Simulation summary

Formula & Symmetry & Method & Remark & Result \\
\hline
LaMo₄O₁₄Y₃ & P1̄ & r2SCAN+U & - & elastic constant (C24) -2.9 GPa; elastic constant (C25) -0.4 GPa; elastic constant (C26) 0.8 GPa; elastic constant (C34) 4.9 GPa; elastic constant (C35) 4.4 GPa; elastic constant (C36) 3.0 GPa \\
CoO₅SrTe & C2/c & r2SCAN+U & elastically unstable & elastic constant (C46) 47.8 GPa \\
Ca₅Zn₄ & C2/m & r2SCAN & - & elastic constant (C46) 3.4 GPa \\
As₄HfNi₄TiZr & Pm & r2SCAN & - & elastic constant (C46) 3.8 GPa \\